* CsAgMnTe3 [P21/m, #11]: r2SCAN+rVV10 average Bader charge of Cs 0.76 e, average Bader charge of Ag 0.10 e, average Bader charge of Mn 0.92 e, average Bader charge of Te -0.59 e
* YGa2Ge2 [P-3m1, #164]: r²SCAN average Bader charge of Y 1.67 e, average Bader charge of Ga 0.20 e, average Bader charge of Ge -1.04 e
* Pt6Zn5In [Immm, #71]: r²SCAN average Bader charge of Pt -0.71 e, average Bader charge of Zn 0.66 e, average Bader charge of In 0.94 e
* TlCaSbI6 [P312, #149]: r2SCAN+rVV10 average Bader charge of Tl 0.62 e, average Bader charge of Ca 1.52 e, average Bader charge of Sb 1.08 e, average Bader charge of I -0.54 e